Computed values

ZnTe [F-43m, #216], uniaxial [001] strain of +2.4%, laterally clamped
functional: PBEsol
energy relative to the unstrained cell: 2.653 meV/atom
uniaxial stress, positive in tension: 1.686 GPa

CuAg3Mo2Te8 [F222, #22], ε_biax = -1% in the (010) plane
functional: rev-vdW-DF2
energy relative to the unstrained cell: 1.251 meV/atom
mean in-plane stress, positive in tension: -0.633 GPa

InSe [C2/m, #12], uniaxial [001] strain of -4.5%, laterally clamped
functional: vdW-DF2
energy relative to the unstrained cell: 4.424 meV/atom
uniaxial stress, positive in tension: -0.967 GPa

pseudowollastonite-type SrSiO3, under biaxial strain of -1.5% in the (010) plane, other dimensions fixed
functional: rigid-ion Morse (force field)
energy relative to the unstrained cell: 3.374 meV/atom
mean in-plane stress, positive in tension: -2.450 GPa

KLaSn2O6 [P4/mmm, #123], uniaxial [100] strain of +2.4%, laterally clamped
functional: MACE-MPA-0 (machine-learned potential)
energy relative to the unstrained cell: 6.118 meV/atom
uniaxial stress, positive in tension: 5.663 GPa

Cu2InAlSe4 [I-4], +1.5% biaxial strain in the (001) plane
functional: PBEsol
energy relative to the unstrained cell: 2.187 meV/atom
mean in-plane stress, positive in tension: 1.022 GPa

Sn2Ge2Se3Te [Pm, #6], +4.5% uniaxial strain parallel to [010]
functional: rVV10
energy relative to the unstrained cell: 6.514 meV/atom
uniaxial stress, positive in tension: 1.619 GPa

B3 ZnO, [001]–[110] shear strain: +3.38%
functional: r2SCAN+D3(BJ)
energy relative to the unstrained cell: 3.268 meV/atom
shear stress: 2.239 GPa